DFT results

Within HSE, minium (Pb3O4) is found to have a unit cell volume of 528.6 Å³ and a number of formula units Z of 4.

Within GFN1-xTB (tight binding), orthorhombic Ga4As3Sb (space group Amm2, No. 38) is found to have a unit cell volume of 405.2 Å³ and a number of formula units Z of 2.